Formula	Symmetry	Functional	Remark	Formation energy [eV per atom]
NaSrHg2	Fm-3m, cubic	DFT (PBEsol)	-	-0.4
Sr4NTe2F	P4mm, tetragonal	r²SCAN+rVV10	-	-2.0
Ca2Pd2Ge	Fdd2, orthorhombic	DFT (r2SCAN)	-	-0.8
NaLiTeO3	R3, rhombohedral	r²SCAN+rVV10	-	-1.6
LuAgS2	Pnma	DFT (r2SCAN)	-	-1.5
CuGaIBr3	Cm, monoclinic	PET-OMAD-S (machine-learned potential)	doubtful: it includes the strain energy of another functional's geometry	-0.6
La2Co4Ge3Sb	P4mm, tetragonal	DFT (r2SCAN)	-	-0.5
Ca2BeP2	Pnma, orthorhombic	r²SCAN+rVV10	-	-1.1